At the r²SCAN level, Li2PdH4 (No. 64) shows a cell volume V of 243.9 Å³ and a number of formula units Z of 4.
According to r2SCAN+U+rVV10, FeI2 (No. 12) has a cell volume V (6 atoms) of 194.0 Å³.
According to LAK, Pb2MoWO8 (No. 82) has a volume of the unit cell of 367.4 Å³ and a number of atoms in the cell of 24.
At the HSE level, MgPa2O6 (No. 15) shows a unit cell volume (Z = 4) of 440.3 Å³.
At the r2SCAN0 level, Eu3Fe5O12 garnet shows a unit-cell volume of 1928 Å³ and a number of atoms in the cell of 160.
At the HSE level, BeAg2PbTe3Se (No. 1) shows a unit cell volume of 236.3 Å³ and a number of formula units Z of 1.
According to MACE-MPA-0 (machine-learned potential), MgLaZnIn (No. 216) has a unit-cell volume of 389.7 Å³ and a number of formula units Z of 4.
According to LDA, InBPSb (No. 156) has a unit cell volume (Z = 1) of 84.73 Å³.